Compound  Space group  Theory  Mean longitudinal polar phonon [meV]
BaCa2O3  P-3m1  r2SCAN  59
Cs4Mg3H10  Cmce  r2SCAN  83
YHSe  No. 187  r2SCAN  51
C12H6N2O4Pb  No. 31  r2SCAN+rVV10 and r2SCAN  25